Simulation summary

C4H7LiO6 (space group P21/c) by r2SCAN+rVV10 shifted to the HSE06 gap → refractive index in the long-wavelength limit 1.63, optical dielectric constant 2.66, 589 nm refractive index 1.66, optical birefringence (λ → ∞) 0.385, refractive-index anisotropy at 589 nm 0.430, Abbe coefficient 29